Computed values

DFT (LDA) predicts that rock-salt NbC (#225) has a unit cell volume (8 atoms) of 86.92 Å³ and a volume per atom of 10.87 Å³.